Computed values

crystal	method	remark	result
Im-3m Ta(100) on Pna21 MgSiN2(100)	r2SCAN+rVV10	this method failed a lab check: work of separation	work of separation per unit area 2.71 J m-2
cubic CoAl<sub>2</sub>O<sub>4</sub>(100) on top of monoclinic Al<sub>2</sub>O<sub>3</sub>(100)	r2SCAN+rVV10	-	work of separation per unit area 1.36 J m-2; minimum distance across the interface d<sub>min</sub> 1.79 Å; potential step due to the interface dipole 0.0550 eV
cubic CdTe(110) on top of cubic ZnSe(110)	r2SCAN+rVV10	-	work of separation per unit area 0.148 J m-2; minimum distance across the interface d<sub>min</sub> 2.73 Å; potential step due to the interface dipole -0.256 eV
cubic KBr(100) on top of cubic BP(100), lattice match 2	r2SCAN+rVV10	-	work of separation per unit area 0.261 J m-2; minimum distance across the interface d<sub>min</sub> 3.39 Å; potential step due to the interface dipole -0.680 eV